Task: estimate the LDA result for the (101) facet of PtIn₄ intermetallic [#125] (slab thickness = 8.5 Å) (remark: doubtful: it includes the strain energy of another functional's geometry).
Answer: surface energy 0.83 J/m2